Calculated properties

Task: estimate the PBEsol+DMFT result for monoclinic NbSe4Zr [P2/m, #10].
Answer: electronic heat capacity coefficient γ 6.960 mJ/(mol K²)

Task: estimate the DFT (r2SCAN) result for YZnAlGe2 [P3m1].
Answer: energy above hull 0.0 meV/atom, cohesive energy 3.91 eV/atom, states at Fermi level 0.16 per eV per atom, unenhanced Sommerfeld coefficient 1.85 mJ/(mol K²) and density 5.30 g/cm³

Task: estimate the PBEsol+DMFT result for orthorhombic C2CaFeMn [Fdd2, #43].
Answer: electronic heat capacity coefficient γ 10.775 mJ/(mol K²)

Q: What does DFT (PBEsol) give for triclinic BeMg3N6P2 [P1, #1]?
A: The mean electronic relative permittivity is 4.379, the mean linear thermal expansion coefficient at 300 K is 4.811 10⁻⁶/K, the mean Grüneisen parameter at 300 K is 0.978, the heat capacity at constant pressure at 300 K is 184.3 J/(mol K), the entropy at 298.15 K is 135.8 J/(mol K) and the long-wavelength refractive index (mean over directions) is 2.093.

Q: What does a learned potential, harmonic, at constant volume, without any electrons' part, on a structure that the potential relaxed and DFT didn't give for Zr3B4Se [P-6m2]?
A: The harmonic heat capacity at 298 K by a learned potential is 145.6 J/(mol K).

Task: estimate the DFT (r2SCAN) result for tetragonal HfMnN2 [I41/amd, #141].
Answer: energy above hull 6 meV/atom, cohesive energy 6.12 eV/atom, states at Fermi level 0.16 per eV per atom, unenhanced Sommerfeld coefficient 1.56 mJ/(mol K²), density 9.61 g/cm³ and formation energy with spin-orbit coupling -1.328 eV/atom

Q: What does r²SCAN+rVV10 give for glassy Si0.87P0.13O2.065 (remark: a learned potential made the glass; the cells have voids)?
A: The vibrational entropy at 300 K is 1.70 k_B per atom and the zero-point energy is 105 meV/atom.

Task: estimate the DFT (r2SCAN) result for tetragonal BMg3N3 [P4/mmm, #123] (at 10 GPa).
Answer: entropy at 298.15 K 92.33 J/(mol K)

Task: estimate the DFT (r2SCAN) result for hexagonal Co6Si4Zr [P-6m2, #187].
Answer: energy above hull 0.0 meV/atom, cohesive energy 5.32 eV/atom, states at Fermi level 0.44 per eV per atom, unenhanced Sommerfeld coefficient 11.4 mJ/(mol K²) and density 7.17 g/cm³

Q: What does r²SCAN, harmonic give for Si53C [F-43m]?
A: The zero-point energy by r2SCAN is 63.6 meV per atom and the vibrational entropy at 298 K by r2SCAN is 1004 J/(mol K).

Task: estimate the DFT (r2SCAN) result for Sr2Ag6In [P-3m1].
Answer: energy above hull 37 meV/atom, cohesive energy 2.81 eV/atom, states at Fermi level 0.42 per eV per atom, unenhanced Sommerfeld coefficient 9.00 mJ/(mol K²) and density 7.46 g/cm³

Q: What does DFT (r2SCAN) give for orthorhombic CuSe4TiZr [Imma, #74]?
A: The energy above hull is 30 meV/atom, the cohesive energy is 4.69 eV/atom, the states at Fermi level is 0.40 per eV per atom, the unenhanced Sommerfeld coefficient is 6.65 mJ/(mol K²) and the density is 5.55 g/cm³.

Q: What does r²SCAN+rVV10 give for triclinic INRb3 [P-1, #2]?
A: The energy above hull is 61 meV/atom, the cohesive energy is 2.44 eV/atom, the states at Fermi level is 0.36 per eV per atom, the unenhanced Sommerfeld coefficient is 4.30 mJ/(mol K²), the density is 2.48 g/cm³ and the formation energy with spin-orbit coupling is -0.691 eV/atom.

Task: estimate the PBEsol+DMFT result for tetragonal PdTa [P4/nmm, #129].
Answer: electronic heat capacity coefficient γ 2.304 mJ/(mol K²)

Q: What does DFT (r2SCAN) give for hexagonal P12Pr5Ru19 [P-62m, #189]?
A: The energy above hull is 0.0 meV/atom, the states at Fermi level is 0.45 per eV per atom, the unenhanced Sommerfeld coefficient is 38.5 mJ/(mol K²) and the density is 9.05 g/cm³.

Task: estimate the DFT (r2SCAN) result for monoclinic Cu2In4Y3 [C2/m, #12].
Answer: energy above hull 32 meV/atom, cohesive energy 3.81 eV/atom, states at Fermi level 0.50 per eV per atom, unenhanced Sommerfeld coefficient 10.62 mJ/(mol K²) and density 6.86 g/cm³

Task: estimate the r²SCAN+rVV10, quasi-harmonic to first order, at constant pressure, with the electrons' part, if any result for rhombohedral BiLiSe2 [R-3m, #166].
Answer: heat capacity at constant pressure at 300 K by r2SCAN 101.6 J/(mol K)

Task: estimate the DFT (r2SCAN) result for SrLaIn2 [P21/m].
Answer: energy above hull 7 meV/atom, cohesive energy 3.24 eV/atom, states at Fermi level 0.49 per eV per atom, unenhanced Sommerfeld coefficient 4.60 mJ/(mol K²) and density 5.45 g/cm³

Q: What does PBEsol+DMFT give for tetragonal MgNb2Sc [P4/mmm, #123]?
A: The electronic heat capacity coefficient γ is 10.772 mJ/(mol K²).

Task: estimate the PBEsol+DMFT result for cubic GaIrLiNi [F-43m, #216].
Answer: electronic heat capacity coefficient γ 4.128 mJ/(mol K²)

Q: What does PET-OMAD-S (machine-learned potential) give for rhombohedral GaPSi [R3m, #160]?
A: The entropy at 298.15 K is 73.47 J/(mol K).

Task: estimate the PBEsol+DMFT result for trigonal MoTe8TiW2 [P3m1, #156].
Answer: electronic heat capacity coefficient γ 4.76 mJ/(mol K²)

Task: estimate the DFT (r2SCAN) result for tetragonal IrNbRh2 [P4/mmm, #123].
Answer: energy above hull 3 meV/atom, cohesive energy 6.72 eV/atom, states at Fermi level 0.43 per eV per atom, unenhanced Sommerfeld coefficient 4.04 mJ/(mol K²), density 13.98 g/cm³ and formation energy with spin-orbit coupling -0.612 eV/atom

Q: What does PBEsol+DMFT give for a (101)-oriented ThCr2Si2-type Co2Si2Sm surface (slab thickness = 3.6 Å)?
A: The electronic heat capacity coefficient γ is 11.690 mJ/(mol K²).